Simulation summary

- Cu3PbLi4F12 (space group No. 204): r²SCAN μ_0M_s 0.17 T
- IrFeNiO6 (space group No. 163): r²SCAN+U μ_0M_s 0.62 T, spin polarization at the Fermi level 67 %
- CuCaSrF6 (space group No. 15): r²SCAN+U μ_0M_s 0.084 T
- (NH4)3KCu2Cl8·4H2O (space group No. 81): r²SCAN+U+rVV10 μ_0M_s 0.053 T
- W2Mg4O9 (space group No. 15): r²SCAN+U μ_0M_s 0.15 T
- PuLa2Ba3Te6 (space group No. 12): r²SCAN+rVV10 μ_0M_s 0.16 T, spin polarization at the Fermi level 21 %
- YLaGe2 (space group No. 38): r²SCAN μ_0M_s 0.027 T, spin polarization at the Fermi level 3 %
- Ra2EuB6O12 (space group R-3): r²SCAN μ_0M_s 0.28 T, spin polarization at the Fermi level 84 %
- Mn2Zr (space group No. 166): r²SCAN μ_0M_s 0.51 T, spin polarization at the Fermi level 25 %
- Ba6IrO2 (space group C2/c): r²SCAN+rVV10 μ_0M_s 0.020 T, spin polarization at the Fermi level 10 %